DFT results

When Cs2Na2BaF7 (C2/m) is calculated with DFT (r2SCAN), the states at the Fermi level per eV per atom of its element (Ba 5d) is 0.003 and the states at the Fermi level per eV per atom of its element (F 2p) is 0.73.

When BaCu2Sn2 (I4/mmm) is calculated with DFT (r2SCAN), the states at the Fermi level per eV per atom of its element (Ba 5d) is 0.45, the states at the Fermi level per eV per atom of its element (Cu 3d) is 0.11, the states at the Fermi level per eV per atom of its element (Sn 5s) is 0.042 and the states at the Fermi level per eV per atom of its element (Sn 5p) is 0.48.

We ran DFT (r2SCAN) on PdGaAl (No. 107) and found that its states at the Fermi level per eV per atom of its element (Pd 4d) is 0.15, its states at the Fermi level per eV per atom of its element (Ga 4s) is 0.092, its states at the Fermi level per eV per atom of its element (Ga 4p) is 0.15 and its states at the Fermi level per eV per atom of its element (Al 3p) is 0.15.

We ran DFT (r2SCAN) on hafnium indium carbide (Hf2InC) (No. 160) and found that its states at the Fermi level per eV per atom of its element (Hf 5d) is 0.32, its states at the Fermi level per eV per atom of its element (In 5s) is 0.032, its states at the Fermi level per eV per atom of its element (In 5p) is 0.11 and its states at the Fermi level per eV per atom of its element (C 2p) is 0.031.

We ran DFT (r2SCAN) on La3Pd4Ga4 (Immm) and found that its states at the Fermi level per eV per atom of its element (La 5d) is 0.80, its states at the Fermi level per eV per atom of its element (La 4f) is 0.085, its states at the Fermi level per eV per atom of its element (Pd 4d) is 0.13, its states at the Fermi level per eV per atom of its element (Ga 4s) is 0.035 and its states at the Fermi level per eV per atom of its element (Ga 4p) is 0.39.

We ran DFT (r2SCAN) on Y2PdAu (No. 11) and found that its states at the Fermi level per eV per atom of its element (Y 4d) is 0.74, its states at the Fermi level per eV per atom of its element (Pd 4d) is 0.082 and its states at the Fermi level per eV per atom of its element (Au 5d) is 0.042.

When SrLaMg (No. 107) is calculated with DFT (r2SCAN), the states at the Fermi level per eV per atom of its element (Sr 4d) is 0.66, the states at the Fermi level per eV per atom of its element (La 5d) is 1.38 and the states at the Fermi level per eV per atom of its element (La 4f) is 0.090.

When AgGa3(BO3)4 (No. 155) is calculated with DFT (r2SCAN), the states at the Fermi level per eV per atom of its element (Ag 4d) is 0.45, the states at the Fermi level per eV per atom of its element (Ga 4s) is 0.002, the states at the Fermi level per eV per atom of its element (Ga 4p) is 0.004, the states at the Fermi level per eV per atom of its element (B 2p) is 0.003 and the states at the Fermi level per eV per atom of its element (O 2p) is 0.14.

We ran r2SCAN+rVV10 on Y6Sb2AsTe3 (C2/m) and found that its states at the Fermi level per eV per atom of its element (Y 4d) is 0.57, its states at the Fermi level per eV per atom of its element (Sb 5s) is 0.004, its states at the Fermi level per eV per atom of its element (Sb 5p) is 0.077, its states at the Fermi level per eV per atom of its element (As 4s) is 0.003, its states at the Fermi level per eV per atom of its element (As 4p) is 0.038 and its states at the Fermi level per eV per atom of its element (Te 5s) is 0.003.

When NbWMo (No. 107) is calculated with DFT (r2SCAN), the states at the Fermi level per eV per atom of its element (Nb 4d) is 0.31, the states at the Fermi level per eV per atom of its element (W 5d) is 0.27 and the states at the Fermi level per eV per atom of its element (Mo 4d) is 0.26.

When Mg3Zr13 (No. 38) is calculated with DFT (r2SCAN), the states at the Fermi level per eV per atom of its element (Zr 4d) is 0.89.

We ran DFT (r2SCAN) on Pd6GaSn2 (No. 189) and found that its states at the Fermi level per eV per atom of its element (Pd 4d) is 0.21, its states at the Fermi level per eV per atom of its element (Ga 4s) is 0.12, its states at the Fermi level per eV per atom of its element (Ga 4p) is 0.31, its states at the Fermi level per eV per atom of its element (Sn 5s) is 0.086 and its states at the Fermi level per eV per atom of its element (Sn 5p) is 0.39.